With r2SCAN+SOC, we obtain for the (10-10) face of trigonal tungsten titanium carbide (WTiC₂) [P31m, no. 157] (film thickness 14.8 Å) an electron work function of 5.05 eV.
With r2SCAN meta-GGA, we obtain for the (310) face of B2 MgRh an electron work function of 3.83 eV.
With r2SCAN meta-GGA, we obtain for the (111) face of A15 IrTi₃ [Pm-3n, no. 223] an electron work function of 3.57 eV.
Calculations on the (011) face of orthorhombic Ca-Zn-In compound Ca₁₂Zn₅In [Immm, no. 71] (outermost layer a half layer of In, subsurface Ca) with r2SCAN meta-GGA yield an electron work function of 3.04 eV.
Calculations on the (100) face of monoclinic niobium nickel germanide (Nb₂NiGe₂) [C2/m, no. 12] (film thickness 12.8 Å) with HSE12s yield an electron work function of 4.28 eV.
With r2SCAN meta-GGA, we obtain for the (01-12) surface of FeRh4Si2 [R-3m] (ending in half a plane of Fe over 2 Rh) an electron work function of 4.21 eV.
With r2SCAN meta-GGA, we obtain for the (111) surface of Cu3SiO4 [I-42m] (ending in O over O) an electron work function of 7.12 eV.
Calculations on the (100) face of tetragonal Fe-Co compound FeCo₈ [I4/mmm, no. 139] (film thickness 11.1 Å) with r2SCAN meta-GGA yield an electron work function of 4.49 eV.
With r2SCAN meta-GGA, we obtain for the (10-14) face of rhombohedral hafnium niobium carbide (HfNbC₂) [R-3m, no. 166] (outermost layer HfNbC₂, subsurface HfNbC₂) an electron work function of 3.57 eV.
With r2SCAN meta-GGA, we obtain for the (10-11) face of C14 zirconium dialuminide (outermost layer a half layer of Zr, subsurface ZrAl) an electron work function of 3.76 eV.
With r2SCAN meta-GGA, we obtain for the (001) face of orthorhombic Ni-Sn compound Ni₄Sn [Imma, no. 74] an electron work function of 4.32 eV.
Calculations on the (010) face of orthorhombic W-Ag compound W₅Ag₃ [Immm, no. 71] (film thickness 11.3 Å) with DFT (PBEsol) yield an electron work function of 5.06 eV.
Calculations on the (110) face of tetragonal Rh-Pt-Al compound Rh₄PtAl₅ [P4/mmm, no. 123] (film thickness 4.2 Å) with BEEF-vdW yield an electron work function of 5.01 eV.
With r2SCAN meta-GGA, we obtain for the (011) surface of TiW [Pmmn] (ending in TiW over TiW) an electron work function of 3.92 eV.
Calculations on the (100) face of tetragonal yttrium scandium aluminum carbide (YSc₂AlC) [P4/mmm, no. 123] (outermost layer ScAl, subsurface YScC) with r2SCAN meta-GGA yield an electron work function of 3.20 eV.
With r2SCAN meta-GGA, we obtain for the (001) face of orthorhombic copper indium titanium sulfide (CuInTiS₄) [Imma, no. 74] (outermost layer Cu, subsurface Ti₂S₄) an electron work function of 4.79 eV.